Formula & Symmetry & System & Functional & Remark & E$_{surf}$ [J/m^2] \\
\hline
(210)-oriented In2 Sb1 Se1 surface & P4/mmm, no. 123 & - & r2SCAN+rVV10 & - & 0.55 \\
(100)-oriented GdFeO3-type BiRhO$_3$ surface & - & top layer 2 O, then Bi & r2SCAN & - & 1.04 \\
W4H3 & I-43d & (332) surface & r2SCAN & perhaps lowered by a distortion & 0.53 \\
(110)-oriented Al2 Fe1 Rh1 surface & P4/mmm, no. 123 & - & r2SCAN & - & 2.12 \\
(010)-oriented Hg2 Mg1 Se3 surface & Imm2, no. 44 & film thickness 12.9 Å & LDA & doubtful: it includes the strain energy of another functional's geometry & 0.29 \\
(0001)-oriented Er1 Ga2 Pt3 surface & P6$_3$/mmc, no. 194 & same facet, different termination & r2SCAN & - & 1.62 \\
SmH3 & P-3c1 & (10-10) surface, ending in H over SmH2 & r2SCAN & - & 1.09 \\
(010)-oriented Nb1 O5 Sb1 surface & C2/c, no. 15 & - & r2SCAN+rVV10 & - & 1.12 \\
Sb3AsTe6 & Cm & (010) surface & r2SCAN+D4 & - & 0.36 \\
(010)-oriented Au1 V1 surface & P2$_1$/m, no. 11 & film thickness 8.2 Å & PBEsol & - & 1.57 \\
(101)-oriented Pt1 V2 surface & I4/mmm, no. 139 & film thickness 12.9 Å & r2SCAN+SOC & doubtful: it includes the strain energy of another functional's geometry & 2.61 \\
(110)-oriented Mg5 Zr4 surface & I4/mmm, no. 139 & film thickness 13.9 Å & SevenNet-l3i5 (machine-learned potential) & - & 1.18 \\
Ag5Cu & Cm & (010) surface, 5.6 Å film & PET-MAD-S 1.6 (machine-learned potential) & - & 1.12 \\
Ru2Al4Si & Pnma & (211) surface & r2SCAN & - & 1.50 \\
(530)-oriented ordered Mg$_{0.4}$Cd$_{0.2}$Zn$_{0.4}$S surface & Cmc2$_1$, no. 36 & - & r2SCAN & - & 0.54 \\
hexagonal GeSb4Te7 & P-3m1 & (10-14) surface & r2SCAN+D4 & - & 0.34 \\
V5B6 & Cmmm & (101) surface & r2SCAN & - & 3.38 \\
Ba7SrTi8O24 & I4mm & (100) surface & r2SCAN & - & 1.20 \\
(151)-oriented Ba3 Cu2 In1 O5 Sc1 Te2 surface & Cmcm, no. 63 & - & r2SCAN & - & 0.66 \\
Fe3Au & P4/mmm & (101) surface & r2SCAN & - & 1.75 \\
(110)-oriented Co8 Mn4 Si3 Ti1 surface & Pm-3m, no. 221 & - & r2SCAN & - & 2.43 \\
(021)-oriented Ag3 Ba3 Cd2 surface & Cmcm, no. 63 & - & r2SCAN & - & 0.51 \\
(001)-oriented ordered MgSiSb$_{1.5}$P$_{0.5}$ surface & C2, no. 5 & - & r2SCAN & - & 0.61 \\
(110)-oriented Cd2 O1 Zr3 surface & P4$_1$32, no. 213 & - & r2SCAN+rVV10 & - & 1.74 \\
(101)-oriented ordered BiTe$_{0.5}$S$_{2.5}$ surface & P2$_1$/m, no. 11 & - & r2SCAN+rVV10 & - & 0.31 \\
(10-14)-oriented Ca1 Pb1 S2 surface & R-3m, no. 166 & - & r2SCAN+rVV10 & - & 0.49 \\
(100)-oriented In2 Mg1 N4 Sn1 surface & Pmn2$_1$, no. 31 & - & r2SCAN+rVV10 & - & 1.84 \\
CuPtSbS2 & Cmc21 & (150) surface & r2SCAN+rVV10 & - & 0.82 \\
(10-13)-oriented Ca1 Nb3 O6 surface & P6$_3$22, no. 182 & - & r2SCAN & - & 1.32 \\
(10-11)-oriented Ga1 N1 Ti1 V1 surface & P-3m1, no. 164 & - & r2SCAN & - & 1.95 \\
(10-17)-oriented F6 Hg1 Na3 surface & R3, no. 146 & - & r2SCAN+rVV10 & - & 0.43 \\
(11-20)-oriented Cl6 Cr1 Cs1 V1 surface & P312, no. 149 & film thickness 9.3 Å & PET-OMat-S (machine-learned potential) & - & 0.20 \\